First-principles data

compound	symmetry	functional	result
copper chromium niobium sulfide Cu₂Cr₃NbS₈	C2, #5	hybrid DFT (HSE06)	theoretical energy gap 0.29 eV
Li₂Mg₂Si₄O₁₁	P1̄, #2	DFT (r2SCAN)	Pugh's ductility index (B/G) 1.70; longitudinal sound velocity vL 7.14 km/s; S-wave velocity VS 4.10 km/s; mean acoustic wave velocity 4.56 km/s; Debye temperature θD 615 K; amorphous limit of the lattice thermal conductivity 1.8 W/(m·K)